DFT results

* orthorhombic IrPt5Zr2 (space group Pbam, No. 55), Mössbauer signal from 193Ir nuclei: r2SCAN isomer shift against Ir metal (Ir) -0.10 mm/s
* rhombohedral ordered Ba3As0.5P1.5 (space group R3, No. 146), T = 600 K: r²SCAN+rVV10 cubic forces at classical thermal displacements percent of harmonic 30, four phonon percent of heat carrying phonons scattering 10, tunnelling percent of conductivity 27
* tetragonal HfO4Pt (space group I4_1md, No. 109): PBEsol (remark: without LO-TO splitting) top optical phonon 768 cm-1
* monoclinic Ce2Cs3PuTe6 (space group C2/m, No. 12): r²SCAN+rVV10 sizes of spin moments (with spin-orbit coupling, Ce) 1.04 μB, sizes of spin moments (with spin-orbit coupling, Pu) 4.79 μB, net spin moment (with spin-orbit coupling) 6.85 μB per formula unit
* orthorhombic Co5Ga4La2 (space group Fmmm, No. 69): r2SCAN electrons per atom (filled shells, La 5d) 2.2, band centre from the Fermi level (filled shells, La 5d) -2.44 eV, electrons per atom (filled shells, La 4f) 0.2, band centre from the Fermi level (filled shells, La 4f) -1.47 eV, electrons per atom (filled shells, Co 3d) 7.8, band centre from the Fermi level (filled shells, Co 3d) -2.00 eV
* tetragonal Ag3Ba2Ga5 (space group P-4m2, No. 115): r2SCAN field gradient Vzz (Ba) -4.37 ×10²¹ V/m², field gradient's asymmetry (Ba) 0.39, quadrupole coupling size (Ba) 25.0 MHz, highest NQR line (Ba) 12.8 MHz
* hexagonal ordered RbBaSb0.5P0.5 (space group P-6m2, No. 187): r2SCAN net moment 0.0 μB/atom
* tetragonal PbS4Si (space group I-4, No. 82): r2SCAN lowest optical phonon at the zone centre (negative if imaginary) 80.49 cm⁻¹, lattice thermal conductivity along the c axis at 300 K 4.453 W/(m K)